Simulation summary

ordered Cd0.75Zn0.25Te (space group Pm) was studied in PBEsol, where its volume of the conventional unit cell equals 260.1 Å³ and its number of atoms in the cell equals 8.
CsCl-type LiAg (space group Pm-3m) was studied in LAK, where its unit cell volume equals 35.42 Å³ and its number of atoms in the cell equals 2.